First-principles data

cubic Hf4Au4InGa3 [#215] | r²SCAN | calculated lowest direct bandgap: 0.647 eV
orthorhombic Ge2H6O2S [#63] | r2SCAN+D3(BJ) | volume: 13.9 A^3/atom
monoclinic PtAsP [#14] | r²SCAN | 400–700 nm absorption cross section per volume of a sphere in water in the small-particle limit: 6.6 μm²/μm³ | 700–1350 nm absorption cross section per volume of a sphere in water in the small-particle limit: 0.74 μm²/μm³
TaWPt6 [P-6m2] | GGA-PBEsol | lowest zone-centre optic mode frequency (negative when imaginary): 80.75 1/cm | ab-plane electron-phonon resistivity at 300 K: 20.19 μΩ·cm | c-axis ρe-ph at 300 K: 50.84 μΩ·cm | electron-phonon coupling constant λ: 0.264 | average distance an electron travels between collisions at 300 K: 9.439 nm
hexagonal ScAgO2 [#194], at 16 GPa | r²SCAN (remark: doubtful: two programs disagree under PBEsol) | lowest zone-centre optic mode frequency (negative when imaginary): -35.95 1/cm
rock-salt tantalum carbide, tantalum-vacancy-assisted migration of tantalum-site platinum | r²SCAN (remark: The search reached its limit of time before it had tried every likely hop, so a lower path is likelier than usual; The lowest form has the vacancy as far from the guest as the definition allows, so they may repel, and be kept together only by the definition) | three-dimensional migration energy: 4.07 eV
orthorhombic hafnium oxide [#29], pair made of substitutional tantalum on the hafnium site and substitutional aluminum on the hafnium site | HSE (remark: some electrons of Al_Hf–Ta_Hf(-5) may be the host's own; Al_Hf–Ta_Hf(-5) may not be converged; some electrons of Al_Hf–Ta_Hf(-6) may be the host's own; Al_Hf–Ta_Hf(-6) may not be converged) | (6−/5−) level relative to the valence band maximum: 5.74 eV | (6−/5−) level's depth below the conduction band minimum: 0.34 eV
cubic tungsten dioxide [#225] | r2SCAN+U | W local moment: 1.14 μB
monoclinic Ba2AlSbAs [#11] | r2SCAN+rVV10 | Fermi-level density of states: 0.36 per eV per atom
V3W3Al2 [R32] | r²SCAN | reflectivity (450 nm): 57 % | reflectivity (550 nm): 58 % | reflectivity (633 nm): 59 % | reflectivity (650 nm): 60 %
Sr10FeRu4O20 [I4/m] | r2SCAN+U | shear modulus μ: 73.8 GPa | modulus of elasticity: 188 GPa | lateral contraction ratio ν: 0.28 | density: 5.72 g/cc | hydrostatic bulk modulus: 140 GPa | universal anisotropy index A^U: 0.22
orthorhombic barium cerate [#74] | r²SCAN | number of electrons in occupied 2p states per O atom: 4.9 | occupied O 2p band center relative to the valence band maximum: -1.39 eV